Computed values

| Compound | Symmetry | System | Method | Remark | ΔE vs. the calculation with initially parallel spins [meV per Mn atom] |
|---|---|---|---|---|---|
| SnMn4Sb3 | P-6m2 | two-up, one-down spin sequence | mBEEF | doubtful | 124.2 |